Simulation summary

compound & symmetry & theory & result & measured \\
\hline
K2LiBO3 & C2/m & r2SCAN & density 2.10 g/cm³; energy above competing phases 82 meV/atom; cohesive energy 4.72 eV/atom & K2LiBO3 (C2): density = 2.5 g/cm³ (single crystal, calculated from the measured cell, X-ray diffraction) \\
rhombohedral CsBiF$_6$ & R$\bar{3}$ & r2SCAN & density 5.06 g/cm³; energy above competing phases -128 meV/atom; cohesive energy 3.44 eV/atom & - \\
CaSm3C & Pm-3m & r2SCAN & density 5.79 g/cm³; states at Fermi level 1.02 per eV per atom & - \\
monoclinic BaHPO$_4$·H$_2$O & P2$_1$ & r²SCAN+rVV10 & density 3.45 g/cm³; cohesive energy 4.86 eV/atom & - \\
cubic ordered KBr$_{0.25}$Cl$_{0.75}$ & Pm$\bar{3}$m & PBEsol & density 2.239 g/cm³; mean distance to the nearest neighbour 3.167 Å; lattice constant a 6.334 Å; mean distance from Cl to its 6 nearest neighbours 3.167 Å; mean distance from Br to its 6 nearest neighbours 3.167 Å & - \\
tetragonal SrYPt$_4$Si$_4$ & P4mm & r2SCAN & density 10.01 g/cm³; cohesive energy 5.80 eV/atom; states at Fermi level 0.41 per eV per atom & - \\
RbTlCrF4 & I-4m2 & r²SCAN+U & density 5.08 g/cm³ & - \\
tetragonal LiV$_2$O$_2$F & I4/mmm & r²SCAN+rVV10 & density 4.71 g/cm³; cohesive energy 5.50 eV/atom & - \\